Calculated properties

formula; symmetry; system; functional; result
cubic ordered ZnTe0.25Se0.75; P-43m, No. 215; Fe at the Zn position; r2SCAN+rVV10 with HSE06 band edges; photoluminescence linewidth at 300 K for recombination of a conduction-band electron with the defect in charge state +1 0.23 eV
K4OIBr; I4mm; -; r2SCAN+rVV10 shifted to the HSE06 gap; "ordinary index no at 589 nm (E ⊥ c) 1.70; refractive index for 589 nm light polarised parallel to the c-axis 1.71"
tetragonal ScAl5N6; P-4m2, No. 115; -1.6% (110) biaxial strain; HSE06; calculated smallest direct gap 3.954 eV
P42/mnm MnF2(100) on F-43m GaAs(110); -; -; r2SCAN+rVV10 with HSE06 band edges; "barrier height for holes going from the film to the substrate -1.90 eV; barrier height for electrons going from the substrate to the film 1.61 eV"